Computed values

r2SCAN+SOC gives holes in Ag2BaGeSeS3 (space group P1) (remark: The undoped crystal's own electrons and holes change the coefficient by 10 μV/K or more up to 10¹⁸ per cm³ at 900 K, and the second set's often at heavier doping and lower temperature too. Those values hang on the gap, and on giving electrons and holes the same relaxation time. r2SCAN usually makes a gap too narrow. HSE06 gives these bands a gap of 1.46 eV) a Seebeck coefficient (1e+18 cm⁻³ doping, 900 K) of 506 μV/K, a Seebeck coefficient (1e+19 cm⁻³ doping, 900 K) of 347 μV/K and a Seebeck coefficient (1e+20 cm⁻³ doping, 900 K) of 165 μV/K.